Computed values

* RhCu5Zn2 in Pbam: r²SCAN volume 12.2 Å³/atom
* Ag2AuZn5 intermetallic in I4/mmm: r²SCAN volume 15.2 Å³/atom
* C18H14O2Se2 in P-1: r²SCAN+D4 volume 10.7 Å³/atom
* ScNi2Al intermetallic in P6_3/mmc: GGA-PBEsol volume 14.1 Å³/atom
* sodium lanthanum titanate in P4/mmm: GGA-PBEsol volume 11.6 Å³/atom
* tellurium disulfide in P-3m1: rev-vdW-DF2 volume 24.4 Å³/atom
* SrCuO2 in Cmmm: r²SCAN volume 13.3 Å³/atom
* yttrium ruthenium platinum germanide (Y2RuPt3Ge4) in P-4m2: r²SCAN volume 18.1 Å³/atom